Within r²SCAN, Mg$_{6}$In$_{2}$N (space group Fm$\bar{3}$m) is found to have a mean force-constant self-term for Mg of 71 N/m, a mean force-constant self-term for In of 63 N/m and a mean force-constant self-term for N of 140 N/m.